Calculations on Sr2Cu3Si (Pmm2, #25) with DFT-r2SCAN yield a field gradient Vzz (Si) of 1.38 ×10²¹ V/m² and a field gradient's asymmetry (Si) of 0.69. Calculations on Sr2Ir3ZnSn4 (P-4m2, #115) with DFT-r2SCAN yield a field gradient Vzz (Sr) of 3.31 ×10²¹ V/m², a field gradient's asymmetry (Sr) of 0.51, a quadrupole coupling size (Sr) of 24.4 MHz, a highest NQR line (Sr) of 3.98 MHz, a field gradient Vzz (Zn) of 0.46 ×10²¹ V/m² and a field gradient's asymmetry (Zn) of 0.00.